At the r2SCAN+U level, monoclinic VSnO2 in C2/m shows a frequency-pressure slope of the highest phonon mode of 4.3 cm-1/GPa, a γi of the highest-frequency mode of 1.03, a minimum Grüneisen coefficient of vibrational modes with wavenumbers of at least 50 cm-1 of -2.1 and an incompressibility of 137 GPa.
According to r2SCAN, pyrochlore La2Ti2O7 in Fd-3m (remark: has imaginary modes) has an ε_inf of 5.59, an optical refractive index of 2.36, a birefringence δ of 0.000, a below-gap reflectance of 0.164, an electronic polarisability of 20.5 Å³ per formula unit and a max. polar LO freq. of 669 cm⁻¹.
At the r2SCAN+rVV10 level, triclinic copper(II) fluorosulfate in P-1 shows a single-crystal elastic constant C24 of -4.9 GPa, a single-crystal elastic constant C25 of -0.3 GPa, a single-crystal elastic constant C26 of 1.5 GPa, a single-crystal elastic constant C34 of 4.3 GPa, a single-crystal elastic constant C35 of -2.7 GPa and a single-crystal elastic constant C36 of -0.1 GPa.
According to r2SCAN+D3(BJ), rhombohedral AlScBi2O6 in R3 ((0001) plane strained biaxially by +1.5%) has a lowest Γ-point phonon frequency excluding acoustic modes (imaginary reported as negative) of 72.24 cm⁻¹, an average high-frequency dielectric constant of 5.512, a polarization-averaged long-wavelength refractive index of 2.348 and a refractive index difference ne − no of -0.067.
According to r2SCAN, tetragonal Zn2PbSrF8 in I-4 has a mean atomic volume of 14.6 Å^3/atom.
According to r2SCAN, a-SiMgOxNy (Si:Mg = 72:28, O:N = 66:34) (remark: a learned potential made the glass) has a formation energy per atom of -2.210 eV/atom.
At the r2SCAN level, Sc2Hf3Al in Cmmm shows a mean atomic volume of 21.4 Å^3/atom.
At the PBEsol level, trigonal SnFe2Sr3O9 in P-3m1 shows a N(E) within ~0.4 eV of EF of 0.251 states/eV per atom, a spin polarisation in the vicinity of the Fermi level of -19.94 %, a G_VRH of 84.60 GPa, a VRH Young's modulus of 208.3 GPa, a C11 of 244.4 GPa and a C12 of 74.77 GPa.
According to RPBE, orthorhombic Ga6PtRu5 in Immm (remark: on (100)) has a double-layer capacitance (RPBE) of 16.7 μF/cm² and a zero-charge potential calculated with the RPBE functional of -0.15 V.
At the r2SCAN level, La2CrVS6 in P21/c shows a number of electrons in occupied 5d states per La atom of 1.8, a number of electrons in occupied 4f states per La atom of 0.2, a mean energy of the filled lanthanum 4f states measured from the valence band edge of -1.96 eV, a number of electrons in occupied 3d states per Cr atom of 4.7, a mean energy of the filled chromium 3d states measured from the valence band edge of -2.54 eV and a number of electrons in occupied 3d states per V atom of 3.6.
At the RPA on RPBE's orbitals, for r2SCAN's lowest face level, delafossite copper indium oxide in R-3m shows a RPA surface energy of 0.88 J/m².
At the rVV10 level, Ir3Ge in Pm-3m shows a theoretical Eg of 0.00 eV.